DFT results

According to r2SCAN-L, TaSn2 (space group I4/mcm) has a unit cell volume (12 atoms) of 270.5 Å³.

According to r2SCAN+SOC, Ti3Ru2Au (space group P4/mmm) has a volume of the conventional unit cell of 91.70 Å³ and a number of formula units Z of 1.

At the DFT-PBE level, TbPd2CuIn2 (space group P-3m1) shows a unit cell volume (6 atoms) of 113.9 Å³.

At the DFT-PBEsol level, Ba2OsP2 (space group I4/mmm) shows a unit cell volume (10 atoms) of 291.7 Å³.

At the SevenNet-l3i5 (machine-learned potential) level, BaYAlO4 (space group I4mm) shows a unit cell volume of 190.1 Å³ and a number of atoms in the cell of 14.

At the optB86b-vdW level, Ca4Bi2Te3Cl2 (space group P-3m1) shows a conventional cell volume (11 atoms) of 356.0 Å³.

According to DFT-PBE, USbS (space group I4/mmm) has a cell volume V (Z = 4) of 280.7 Å³ and a volume per atom of 23.39 Å³.

According to PET-OMat-S (machine-learned potential), K2NaFeBr6 (space group Fm-3m) (remark: not the ground state) has a unit cell volume of 1297 Å³ and a number of formula units Z of 4.

At the r2SCAN+U level, Fe12O13 (space group P-1) shows a unit cell volume (25 atoms) of 259.0 Å³.

According to SevenNet-l3i5+D3(BJ) (machine-learned potential), 1T-HfSe2 (space group P-3m1) has a unit cell volume (Z = 1) of 73.46 Å³.

According to DFT (LDA), Hg2SeTe (space group P3m1) has a cell volume of 122.5 Å³ and a number of formula units Z of 1.

At the DFT-PBEsol level, Ta2FeZn3 (space group R-3m) (remark: not the ground state) shows a cell volume V (hexagonal axes, Z = 3) of 249.9 Å³ and a volume per atom of 13.88 Å³.

At the r2SCANh level, Sr2GaTaO6 (space group I4/m) shows a cell volume of 243.4 Å³ and a number of formula units Z of 2.

According to DFT-r2SCAN, Sc2VAsO8 (space group I-4) has a conventional cell volume (24 atoms) of 250.2 Å³ and a volume per atom of 10.43 Å³.

At the PBE+U level, LiFeAs2O7 (space group C2) shows a cell volume (22 atoms) of 267.5 Å³.

According to DFT-r2SCAN, Zr4CoNiAs2 (space group Pm) has a unit cell volume (Z = 1) of 141.5 Å³ and a volume per atom of 17.69 Å³.

According to DFT-r2SCAN, Li2MgPtSi (space group R3m) has a volume of the conventional unit cell (hexagonal axes, Z = 3) of 225.0 Å³.

At the DFT-r2SCAN level, MgNiTi4N6 (space group C2/m) shows a unit-cell volume (Z = 4) of 488.6 Å³.

At the r2SCAN+rVV10 level, HfTaS2Se2 (space group P-3m1) shows a volume of the unit cell of 133.4 Å³ and a number of formula units Z of 1.

According to EAM (force field), FeNi2Ag (space group R-3m) has a volume of the conventional unit cell (hexagonal axes) of 155.8 Å³ and a number of atoms in the cell of 12.

At the DFT-PBEsol level, In4B2As3Sb3 (space group P3m1) shows a unit cell volume (12 atoms) of 313.0 Å³ and a volume per atom of 26.08 Å³.

At the DFT-PBEsol level, RbNaLiAsCl6 (space group R3) shows a cell volume (hexagonal axes) of 848.0 Å³ and a number of formula units Z of 3.

At the r2SCAN+U level, Sr2CoWO6 (space group P21/c) shows a volume of the unit cell of 250.0 Å³, a number of formula units Z of 2 and a volume per atom of 12.50 Å³.

According to EAM (force field), Cu5Al4 (space group I4/mmm) has a conventional cell volume (Z = 2) of 227.4 Å³.

According to DFT-PBEsol, YIr2Ge2 (space group P4/nmm) has a cell volume of 174.9 Å³ and a number of atoms in the cell of 10.

According to MACE-MPA-0 (machine-learned potential), Zr2V3Mn (space group R-3m) has a unit cell volume (hexagonal axes) of 288.2 Å³, a number of atoms in the cell of 18 and a volume per atom of 16.01 Å³.

According to r2SCAN+U, LiCo2FeO4 (space group I-42m) has a volume of the unit cell of 182.7 Å³, a number of formula units Z of 2 and a volume per atom of 11.42 Å³.

At the SevenNet-l3i5 (machine-learned potential) level, Hg2Be2S3Se (space group P3m1) shows a conventional cell volume of 168.4 Å³ and a number of atoms in the cell of 8.

At the PET-OMAD-S (machine-learned potential) level, ZrTaSiGe (space group Pmmm) shows a cell volume V of 136.3 Å³ and a number of atoms in the cell of 8.

At the DFT-PBEsol level, Sn2GePb5 (space group Pmm2) shows a volume of the unit cell of 293.7 Å³ and a number of atoms in the cell of 8.

At the DFT-r2SCAN level, HfZr2Al4C6 (space group R-3m) shows a unit cell volume (hexagonal axes, Z = 3) of 471.5 Å³ and a volume per atom of 12.09 Å³.

According to DFT-PBEsol, Na2LaYTe4 (space group P2/m) has a unit cell volume of 256.7 Å³ and a number of atoms in the cell of 8.